LaOsSi in P4/nmm was studied in r2SCAN, where its unit cell volume equals 130.7 Å³, its number of formula units Z equals 2 and its volume per atom equals 21.78 Å³. rhombohedral C2 Pb1 Si1 in R3m, rhombohedral was studied in CHGNet 0.3.0+D3(BJ) (machine-learned potential), where its unit cell volume (hexagonal axes, 12 atoms) equals 165.8 Å³. Y6BiSb2O6 in Fmmm was studied in MACE-MPA-0 (machine-learned potential), where its unit cell volume equals 1202 Å³ and its number of formula units Z equals 4. Within PBEsol, hexagonal Y3PdAl3Si2 (yttrium palladium aluminum silicide) in P-62m, hexagonal is found to have a unit cell volume (Z = 1) of 170.3 Å³. Within r²SCAN+U+rVV10, trigonal PbInCrCl6 (lead indium chromium chloride) in P312, trigonal is found to have a unit cell volume (9 atoms) of 261.8 Å³. monoclinic Au2 Cs2 Se3 Te1 Zn2 in Cm, monoclinic was studied in BEEF-vdW, where its unit cell volume equals 660.1 Å³, its number of formula units Z equals 2 and its volume per atom equals 33.01 Å³. Within PBEsol+D3(BJ), wurtzite MgSe in P63mc is found to have a unit cell volume of 101.2 Å³ and a number of atoms in the cell of 4. Within GFN1-xTB (tight binding), BAs in Fmm2 is found to have a unit cell volume of 140.7 Å³, a number of atoms in the cell of 8 and a volume per atom of 17.59 Å³. Within SevenNet-0 (machine-learned potential), tetragonal GdMn2AlAs (gadolinium manganese aluminum arsenide) in I4mm, tetragonal is found to have a unit cell volume (Z = 2) of 167.5 Å³ and a volume per atom of 16.75 Å³. Within r2SCAN, tetragonal SrInP (strontium indium phosphide) in P4/nmm, tetragonal is found to have a unit cell volume of 174.6 Å³, a number of formula units Z of 2 and a volume per atom of 29.10 Å³. monoclinic Ba3 Ge3 Pb2 Sb1 Sr3 in C2, monoclinic was studied in r²SCAN+SOC, where its unit cell volume (24 atoms) equals 834.9 Å³. rhombohedral Ir1 Li1 S1 Se1 in R3m, rhombohedral was studied in MS-PBEl, where its unit cell volume (hexagonal axes, Z = 3) equals 253.0 Å³. Within r2SCAN, orthorhombic BaMgZn2 intermetallic in Amm2, orthorhombic is found to have a unit cell volume of 221.6 Å³ and a number of formula units Z of 2. hexagonal Pd2Ge in P-62m was studied in PBEsol, where its unit cell volume (Z = 3) equals 132.4 Å³. Within HSE06, orthorhombic cesium lead bromide in Cmcm, orthorhombic is found to have a unit cell volume (Z = 4) of 798.0 Å³. hexagonal Pd2Au3In3 intermetallic in P-62m, hexagonal was studied in r2SCAN, where its unit cell volume (8 atoms) equals 147.4 Å³. Within OFR2, MgCd5S6 in R3 is found to have a unit cell volume (hexagonal axes, Z = 3) of 880.7 Å³. Within SevenNet-l3i5 (machine-learned potential), cubic NaDyPd6O8 (sodium dysprosium palladium oxide) in Pm-3, cubic is found to have a unit cell volume of 197.9 Å³ and a number of formula units Z of 1. monoclinic Al1 Ga2 In1 P3 Sb1 in Pm, monoclinic was studied in PBEsol, where its unit cell volume equals 375.2 Å³, its number of formula units Z equals 2 and its volume per atom equals 23.45 Å³. Within r2SCAN, orthorhombic Ag1 Cl2 I2 Li1 Tl2 in Pmm2, orthorhombic is found to have a unit cell volume of 256.2 Å³ and a number of formula units Z of 1. Within PET-OMat-S (machine-learned potential), Mg2ZnO3 in P3m1 is found to have a unit cell volume (12 atoms) of 147.3 Å³. orthorhombic TiSnO4 (titanium tin oxide) in P212121, orthorhombic was studied in HSEsol, where its unit cell volume equals 273.5 Å³ and its number of atoms in the cell equals 24. tetragonal Ti3WCu2 intermetallic in P4/mmm, tetragonal was studied in TM, where its unit cell volume (6 atoms) equals 88.65 Å³ and its volume per atom equals 14.78 Å³. CaNiSi2O6 clinopyroxene was studied in r2SCAN, where its unit cell volume equals 435.6 Å³ and its number of atoms in the cell equals 40.